First-principles data

r2SCAN+rVV10 gives SrB2O4 [Pbcn] a unit cell volume of 337.7 Å³ and a number of atoms in the cell of 28.

r2SCAN predicts that BaSrTa2N2O4 [Cm] has a unit cell volume of 271.5 Å³ and a number of atoms in the cell of 20.

SevenNet-0 (machine-learned potential) gives RhNiCu [P4mm] a unit cell volume of 75.45 Å³ and a number of formula units Z of 2.

vdW-DF2 predicts that InBiTe2 [R3m] has a unit cell volume (hexagonal axes, 12 atoms) of 496.9 Å³.

SevenNet-0 (machine-learned potential) predicts that CaUSi4 [Cm] (remark: not the ground state) has a unit cell volume of 920.8 Å³, a number of atoms in the cell of 48 and a volume per atom of 19.18 Å³.

r2SCAN gives Ca3O2 [Pmmn] a unit cell volume (80 atoms) of 1502 Å³.

r2SCAN+U gives Ba7La16Cu4Pt4SnO40 [P1] a unit cell volume of 1122 Å³ and a number of atoms in the cell of 72.

Stillinger-Weber (force field) predicts that ZnHg3Se4 [P-43m] has a unit cell volume of 213.9 Å³ and a number of formula units Z of 1.

PET-OMAD-S (machine-learned potential) gives Ti2CN [R-3m] a unit cell volume (hexagonal axes, 24 atoms) of 229.9 Å³ and a volume per atom of 9.581 Å³.

r2SCAN predicts that Ta3GeSi5 [C2] has a unit cell volume (18 atoms) of 264.4 Å³.

SevenNet-l3i5 (machine-learned potential) gives HfZrN2 [C2/m] a unit cell volume of 95.85 Å³, a number of atoms in the cell of 8 and a volume per atom of 11.98 Å³.

LDA gives Ta2W3Mo2 [R-3m] a unit cell volume (hexagonal axes) of 330.8 Å³ and a number of atoms in the cell of 21.

r2SCAN gives Fe3Rh4Ga [P42/mmc] a unit cell volume of 857.6 Å³ and a number of atoms in the cell of 64.

PBEsol gives SbRh3 [Pm-3m] a unit cell volume (Z = 1) of 59.58 Å³ and a volume per atom of 14.90 Å³.

PBE predicts that LuYNi4Si4 [C2/m] has a unit cell volume of 296.9 Å³, a number of formula units Z of 2 and a volume per atom of 14.85 Å³.

r2SCAN predicts that CaRhF6 [R-3] has a unit cell volume (hexagonal axes) of 349.2 Å³ and a number of formula units Z of 3.